Computed values

Crystal	Symmetry	System	expt.	Method	Result
Ta5B2As	#140	-	-	r2SCAN	shear modulus G 168 GPa; Young's modulus (Y) 414 GPa; Poisson coefficient 0.23; crystallographic density Dx 14.8 g cm⁻³; bulk modulus B 255 GPa; universal anisotropy factor AU 0.07
La2PtSi	#11	-	-	r2SCAN	Im ε_inter at ħω = 0.5 eV 48; Im ε_inter at ħω = 0.75 eV 38; Im ε_inter at ħω = 1 eV 29; Im ε_inter at ħω = 1.25 eV 21; Im ε_inter at ħω = 1.5 eV 20; Im ε_inter at ħω = 2 eV 15
Sc2(TeO3)3	P63/m	at 600 K	-	r2SCAN	median speed of the phonons responsible for heat conduction along the hardest heat-flow direction 1.1 km s⁻¹; median phonon lifetime (heat-carrying modes, minimum-κ direction) 5.9 ps
Cs2TlYCl6	#14	-	-	r2SCAN+rVV10	calculated direct gap Eg^dir 4.65 eV; calculated energy gap including spin-orbit interaction 4.25 eV
CaAl2SiO6	Cc	-	-	GW (G0W0@r2SCAN)	calculated direct gap Eg^dir 8.17 eV; spectral weight of the quasiparticle peak at the VBM 0.80; QP weight at the CBM 0.86
Bi3FeO6	#36	(110) facet, terminated by O over Bi, O and Fe	-	r2SCAN+U	outward displacement of the outermost O atoms relative to the slab centre -0.32 Å
MgCd2BeSe4	#6	-	-	r2SCAN	conduction-band effective mass 0.16 m_0
ZrGa2Al3	C2/c	-	-	HSE12s	DOS near EF (about ±0.4 eV) 0.283 states/eV per atom
MoSiGe	#153	-	-	LDA	lowest Γ-point phonon frequency excluding acoustic modes (imaginary reported as negative) 154.2 1/cm
LaCo2GeP	#107	-	-	r2SCAN + SOC	orbital moment per Co atom (M ∥ c) 0.032 μ_B; m_orb(Co) for M ∥ a 0.032 μ_B
AgPS	#62	As_S center, in the growth that favours it most	-	r2SCAN with HSE06 band edges	ΔHf (EF = E_VBM + Eg/2) 0.80 eV
cerium vanadate	#15	on the lattice of CeNbO4	-	r2SCAN	magnetic moment 0.17 μ_B/atom
CuCd2GaTe4	#121	-	-	HSE06	calculated Eg 1.32 eV
SrFeTeO6	C2	-	-	r2SCAN+U shifted to the HSE06 gap	n(0) 2.15; high-frequency dielectric constant 4.62; optical constant n at 589 nm 2.12; birefringence Δn at long wavelengths 0.406; Δn(589 nm) 1.855; energy at which direct absorption first reaches 1 per micrometre 1.71 eV
Sr2GaIrO6	#14	-	-	r2SCAN	conduction-band effective mass 2.60 m_0
silica	#14	-	SiO2 (amorphous): electronic permittivity = 2.25; SiO2 (quartz): refractive index = 1.544 (at 589 nm, uniaxial crystal); SiO2 (quartz, P3121): size of the birefringence = 0.009 (approximate value)	r2SCAN shifted to the HSE06 gap	n(0) 1.47; high-frequency dielectric constant 2.17; optical constant n at 589 nm 1.48; birefringence Δn at long wavelengths 0.002; Δn(589 nm) 0.003; Abbe number Vd 91